Calculated properties

trigonal BaCu2GeS4 (P3121)
functional: GW (G0W0@r2SCAN)
quasiparticle weight at valence top: 0.71
quasiparticle weight at conduction bottom: 0.78